First-principles data

| crystal | symmetry | case | theory | remark | result |
|---|---|---|---|---|---|
| Sn2In2Te5 | P-3m1 | - | r²SCAN+rVV10 | - | volume per atom 32 Å³ per atom |
| Y5ZrSb6 | C2/m | - | r²SCAN+rVV10 | - | C11 126 GPa; C12 35.6 GPa; C13 51.6 GPa; C22 127 GPa; C23 51.8 GPa; C33 111 GPa |
| Ni5SiB | P4/mmm | - | r²SCAN | - | normalized volume derivative of the magnetic moment, (V/M)(dM/dV) 6.62; bulk modulus −V(∂P/∂V) 242 GPa |
| TbPd3Au2 | Cmmm | - | r²SCAN | - | K_0 144 GPa |
| CsKNaSb | P-3m1 | uniaxially strained by -4.5% along [11-20], zero transverse strain | PET-OMat-S (machine-learned potential) | - | lowest q = 0 optical phonon frequency ν_opt (minus sign if imaginary) 32.19 1/cm |
| LaEuAl3O7 | P21 | - | r²SCAN | - | conduction-band effective mass 0.52 m_e |
| CeAl | - | film, in (110) orientation,, approx. thickness 9 Å, Y instead of the outermost Ce | PBEsol+SOC | - | magnetic moment per atom 0.3 μB/atom |
| MgTiB4 | Immm | - | r²SCAN | - | K_0 203 GPa |
| Ba4PbBi2SnO12 | R-3 | - | r²SCAN, from the Fermi surface | - | direction-averaged plasma frequency 2.85 eV |
| Mg2SnGeN4 | Pmn21 | - | r²SCAN shifted to the HSE06 gap | - | refractive index in the long-wavelength limit 2.19; clamped-ion dielectric permittivity ε(∞) 4.81; 589 nm refractive index 2.29; Δn(λ → ∞) 0.056; birefringence at 589 nm 0.078; photon energy at which the direct absorption coefficient reaches 1 μm⁻¹ 2.79 eV |
| rock-salt magnesium sulfide | Fm-3m | magnesium interstitial, growth conditions giving the lowest defect formation energy | r²SCAN with HSE06 band edges | further charges may be stable | midgap formation energy 2.05 eV |
| Al2Sn2S5 | Pna21 | - | r²SCAN | - | d_NN(Al–S) 2.23 Å; d_NN(Sn–S) 2.63 Å |